Computed values

C34H24Te2 [#15]; HSE06+D3(BJ); cell volume 2438 Å³; number of atoms in the cell 240
HfGeO4 [#115]; AM05; volume of the unit cell 62.57 Å³; number of atoms in the cell 6; volume per atom 10.43 Å³
CdAg2Ba2Te2SeF2 [#44]; r2SCAN meta-GGA; unit-cell volume (20 atoms) 524.8 Å³
Si3Ge2Sn [#44]; r2SCAN meta-GGA; cell volume (Z = 2) 277.5 Å³
double perovskite AuAgCs2Cl6 [#139]; DFT (PBEsol); unit-cell volume (Z = 2) 568.6 Å³
ZnHgSeS [#9]; MACE-MPA-0 (machine-learned potential); conventional cell volume 401.4 Å³; number of atoms in the cell 16; volume per atom 25.09 Å³
TlAsSe2 [#14]; r2SCAN-L; volume of the unit cell (64 atoms) 1880 Å³
BaNiCu [P-6m2]; SG4; volume of the conventional unit cell 66.39 Å³; number of atoms in the cell 3
CuAl5 [P4/mmm]; DFT (PBEsol); conventional cell volume (6 atoms) 91.33 Å³
Ir2TaZr [#6]; r2SCAN+SOC; volume of the conventional unit cell (Z = 1) 69.06 Å³; volume per atom 17.27 Å³
WTaN2 [#36]; PET-OMAD-S (machine-learned potential); unit-cell volume 166.1 Å³; number of atoms in the cell 16
Hf2CaSrO6 [#123]; DFT-LDA; cell volume V 132.6 Å³; number of atoms in the cell 10
NiPtCoFe [#47]; DFT (PBEsol); unit cell volume 47.96 Å³; number of formula units Z 1
Au4Cu5Pt [#123]; r2SCAN meta-GGA; cell volume (Z = 1) 142.9 Å³
CuBa2O3 [#71]; DFT (PBEsol); volume of the unit cell 198.7 Å³; number of formula units Z 2
In6AuCuPd8 [#139]; DFT (PBEsol); cell volume 526.3 Å³; number of formula units Z 2
Sn4GeS3Te2 [#160]; DFT (PBE); unit-cell volume (hexagonal axes, 30 atoms) 814.8 Å³
tetragonal HfO2; DFT (PBEsol); conventional cell volume 65.36 Å³; number of atoms in the cell 6; volume per atom 10.89 Å³
MoTiSi4 [#123]; DFT-LDA; unit cell volume (6 atoms) 80.05 Å³; volume per atom 13.34 Å³
P2TeSe [#166]; SevenNet-0 (machine-learned potential); conventional cell volume (hexagonal axes) 256.5 Å³; number of atoms in the cell 12
Li3PaTi2Te6 [C2/m]; r2SCAN+rVV10; volume of the conventional unit cell 609.1 Å³; number of atoms in the cell 24
cubic CdCsBr3; PBE+D3; cell volume V 173.3 Å³; number of atoms in the cell 5
IrMo [#51]; DFT (PBEsol); volume of the unit cell (12 atoms) 174.7 Å³
CsZnAuTe2 [Cmme]; HSE06 hybrid DFT; unit-cell volume (20 atoms) 719.2 Å³; volume per atom 35.96 Å³
GaIn4PSb4 [#160]; DFT (PBEsol); unit cell volume (hexagonal axes) 950.6 Å³; number of formula units Z 3
SnZrS4 [#11]; r2SCAN+rVV10; unit cell volume (12 atoms) 300.8 Å³; volume per atom 25.07 Å³
wurtzite ZnS; Stillinger-Weber (force field); unit cell volume (4 atoms) 78.99 Å³
Ta2LiNaO6 [#25]; DFT (PBE); unit-cell volume 126.9 Å³; number of atoms in the cell 10
Hf5C2N3 [I4/mmm]; PET-MAD-S 1.6 (machine-learned potential); unit cell volume 239.6 Å³; number of formula units Z 2; volume per atom 11.98 Å³
SnTiSe2Te2 [#10]; DFT-LDA; cell volume (Z = 1) 153.9 Å³
C17H15NO4 [#1]; PET-OMat-S+D3(BJ) (machine-learned potential); unit cell volume 339.6 Å³; number of atoms in the cell 37
AlAuNd [#189]; r2SCAN meta-GGA; cell volume 200.3 Å³; number of formula units Z 3; volume per atom 22.25 Å³